Computed values

## tetragonal Ru₃RhSn₈ in P422, biaxially strained by +1% in the (100) plane
rev-vdW-DF2 results
density of states within about 0.4 eV of the Fermi level: 0.562 states/eV per atom

## monoclinic MnRh₂TeO₈ in P2/m, neutral vacancy on the oxygen sublattice (next to 2 Rh and 1 Te), supercell size: 24 atoms
r2SCAN+rVV10 results
density of states within about 0.4 eV of the Fermi level: 0.328 states/eV per atom
spin polarisation near the Fermi level: 12.47 %
net spin moment of the cell: 6.042 μB
largest spin moment on one atom: 2.696 μB

## triclinic Pt₄SSe₅Te₂ in P1, neutral sulfur antisite on the platinum site (site 4 of 4), supercell size: 24 atoms
DFT-HSE06 results
density of states within about 0.4 eV of the Fermi level: 0.165 states/eV per atom

## tetragonal Sr₈PtBi₅ in I-4, neutral nitrogen in an interstitial position, supercell size: 28 atoms
r2SCAN+D3(BJ) results
density of states within about 0.4 eV of the Fermi level: 0.191 states/eV per atom

## monoclinic Sr₂PN in Cm
AM05 results
density of states within about 0.4 eV of the Fermi level: 0.520 states/eV per atom

## orthorhombic Pd₂Au₁₂AlIn in Cmmm
DFT-r2SCAN results
density of states within about 0.4 eV of the Fermi level: 0.309 states/eV per atom

## trigonal Pt₂Ge in P31m, zinc on the germanium site (site 1 of 2), on 1 of 18 sublattice sites
HSEsol results
density of states within about 0.4 eV of the Fermi level: 0.205 states/eV per atom

## monoclinic HfScCu₂Si₂ in P2₁/m
DFT-r2SCAN results
density of states within about 0.4 eV of the Fermi level: 0.411 states/eV per atom